crystal & space group & system & functional & remark & relative volume change [%] \\
\hline
tetragonal CHN & - & pressure: 1 GPa & HSE06+D3 & - & -10.94 \\
InBNP & R3m & at 10 GPa & r²SCAN & - & -6.201 \\
Mg$_{3}$Zn$_{2}$S$_{3}$Se$_{2}$ & R3m & pressure: 1 GPa & r²SCAN & - & -1.558 \\
In$_{3}$Al$_{2}$B$_{2}$N$_{7}$ & I4mm & pressure: 9 GPa & r²SCAN & - & -6.100 \\
Co$_{5}$PdNi$_{2}$ & R3m & pressure: 10 GPa & GGA-PBEsol & - & -3.847 \\
Fe$_{3}$Co$_{2}$Al$_{3}$ & R3m & pressure: 3 GPa & GGA-PBEsol & - & -1.432 \\
SiHBr$_{3}$ & P6$_{3}$ & pressure: 8 GPa & HSE06+D3 & - & -37.12 \\
caesium hexachloroniobate(V) & R$\bar{3}$ & pressure: 6 GPa & HSE & doubtful: two programs disagree under PBEsol & -26.74 \\
ordered CaS$_{0.75}$Se$_{0.25}$ & P4/mmm & pressure: 1 GPa & r²SCAN & - & -1.616 \\
alpha-O & C2/m & at 3 GPa & HSE06+D3 & - & -24.91 \\